Calculated properties

According to r2SCAN, the (0 1 0) face of Ir4Mn3Ni (Pmmm, #47) (Mn2Ir2-terminated, with MnNiIr2 beneath) has a WF of 4.91 eV. According to r2SCAN, PdPt3Si4Ti2Zr2 (Fmm2, #42) has an E_form of -1.01 eV atom⁻¹. According to r2SCAN, Ir3Ni4 (I4/mmm, #139) has a bulk modulus K of 258 GPa. At the r2SCAN+rVV10 level, I12PtTb7 (R-3, #148) (remark: has imaginary modes) shows a phonon ω_min (imaginary modes negative) of -40 cm^-1. According to r2SCAN+rVV10, LiNaPbSe2 (C2/m, #12) has an E_form of -1.01 eV atom⁻¹. At the Boltzmann equation in r2SCAN, with O's mass set to 32 level, Er4O4S3 (Amm2, #38) (temperature: 300, mass of: O, mass: 32.0) shows an orientation-averaged phonon thermal conductivity at room temperature from the Boltzmann transport equation using r²SCAN and a modified mass for one element of 6.26 W/m·K, a largest principal value of the r2SCAN BTE lattice thermal conductivity tensor at room temperature with the mass of one element artificially altered of 8.51 W/m·K, a κ_lat along the lowest-conductivity axis (T = 300 K, BTE, r²SCAN, mass of one atomic species changed) of 3.25 W/m·K, a κ_lat anisotropy ratio (max/min) at room temperature from the r2SCAN phonon BTE with mass substitution on a single element of 2.62, a κ_lat (avg., isotopically pure, 300 K, r2SCAN-BTE, mass of one element modified) of 6.29 W/m·K and a r²SCAN BTE mode-averaged phonon linewidth normalized by frequency at room temperature with mass substitution on one element of 1.55 %. According to r2SCAN+rVV10, C16H20AuN4NaO4S6 (P-1, #2) has an electron effective mass of 1.90 mₑ. According to r2SCAN+U+rVV10, AgBr5KMn (C2/c, #15) has an electron occupation of the 4p subshell per bromine atom of 5.5 and a DOS-weighted average of E − E_F over occupied Br 4p states of -1.95 eV. At the r2SCAN+rVV10 with HSE06 band edges level, an In-on-As antisite in wurtzite AsIn (in the growth regime where the defect forms most readily) shows an E_form at the VBM (q = +4) of 2.52 eV, an E_form at the VBM (q = +3) of 2.29 eV, an E_form at the VBM (q = +2) of 1.90 eV, an E_form at the VBM (q = +1) of 1.55 eV, an E_form at the VBM (q = 0) of 1.81 eV and an E_form at the VBM (q = -1) of 2.35 eV. According to TPSS, the (1 0 0) face of AlAs2In2P (I-4m2, #119) (thickness t = 8.3 Å) has a surface electron affinity χ of 3.89 eV. According to r2SCAN+rVV10, PaPu2Rb2S6 (C2/m, #12) has a conduction-band effective mass along a of 11 mₑ and a m_e* along b of 21 mₑ. At the HSE06 level, Bi5K3O24P6 (C2/c, #15) shows a theoretical lowest direct bandgap of 5.66 eV, a theoretical band-gap energy (incl. SOC) of 4.74 eV and a theoretical E_g^dir (with SOC) of 4.76 eV. At the HSE06 level, Br3MnNa (Ama2, #40) shows a largest sphere-integrated Mn moment magnitude of 4.40 μ_B. At the r2SCAN level, InPdTh (P-62m, #189) shows an rms thermal displacement of Th atoms parallel to c at 298 K of 0.083 angstrom, a u_rms of Th perpendicular to c at 298 K of 0.083 angstrom, an rms thermal displacement of Pd atoms parallel to c at 298 K of 0.097 angstrom, a u_rms of Pd perpendicular to c at 298 K of 0.095 angstrom, an rms thermal displacement of In atoms parallel to c at 298 K of 0.086 angstrom and a u_rms of In perpendicular to c at 298 K of 0.085 angstrom. At the PBEsol level, tetragonal FSY shows a strong optical absorption onset E_onset at 10 μm⁻¹ of 3.619 eV, a power reflection coefficient at 589 nm of 21.67 %, a RI at 589 nm of 2.737, an extinction coefficient at 589 nm of 0.104, a RI at 193 nm of 1.932 and an extinction coefficient at 193 nm of 2.379. At the r2SCAN level, AgBaS3Sc (P21/m, #11) shows an average on-site force constant of Ag of 74 N/m, an average on-site force constant of Ba of 67 N/m, an average on-site force constant of Sc of 110 N/m and an average on-site force constant of S of 96 N/m. According to r2SCAN, LiNp2O8Sr (C2/m, #12) has an E_form of -2.84 eV atom⁻¹. According to the learned potential PET-MAD, at its own relaxed structure and not DFT's, GeO6Ru2 (P2/m, #10) has an equilibrium volume predicted by a machine-learned interatomic potential of 11.54 Å³ per atom, a formation energy from a machine learning potential at its own optimized geometries of -1.271 eV atom⁻¹ and a machine-learned force field energy above the hull of competing phases at MLFF-optimised geometries of 123 meV atom⁻¹. At the r2SCAN+rVV10 level, Tl2PbSiTe4 (I-42m) shows an electron effective mass of 0.52 mₑ. At the r2SCAN level, MgCo2NiC (P4/mmm) shows an interband contribution to ε_2 at 3 eV of 8.3 and an interband contribution to ε_2 at 5 eV of 7.1. At the r2SCAN level, S10Ti5V (P-1, #2) shows a Fermi-level DOS projected onto Ti 3d orbitals (per eV per Ti atom) of 0.82, a Fermi-level DOS projected onto V 3d orbitals (per eV per V atom) of 0.37 and a Fermi-level DOS projected onto S 3p orbitals (per eV per S atom) of 0.079. At the r2SCAN+rVV10 level, amorphous germanium-antimony-tellurium-selenium (25 at.% Ge, 14 at.% Sb, 6 at.% Te and 55 at.% Se) (remark: a learned potential made the glass) shows a high-frequency dielectric constant ε_∞ of 9.16 and a static permittivity ε_s of 20.3. According to PBEsol, TiNbMnRu (P4mm) has a minimum optical phonon frequency ω_min at the Γ point (imaginary modes negative) of 140.1 cm^-1. At the r2SCAN+rVV10 level, a-Zn13.8In12.2Zr10.2Ga4.5O59.3 (remark: a learned potential made the glass) shows a gravimetric density of 5.911 g/cm³, a Young's modulus (Y) of 110.038 GPa, an average cation CN of 5.160, an average bond length of 2.077 angstrom and an energy of formation ΔE_f of -2.293 eV atom⁻¹.